{"compound": "tetragonal Sr₂Ir₄ZnSb₃", "space_group": "P4̄m2", "method": "r²SCAN", "shortest Ir–Sb distance [Å]": 2.59, "shortest Ir–Zn distance [Å]": 2.60, "shortest Sr–Ir distance [Å]": 3.36}
{"compound": "monoclinic Ba₂GaSiP", "space_group": "P2₁/m", "method": "r2SCAN+rVV10", "b-axis hole effective mass [m_0]": 0.11, "valence-band hole effective mass at an angle of 9° to c [m_0]": 0.70, "hole effective mass at 9° from the normal to the bc plane [m_0]": 4.0}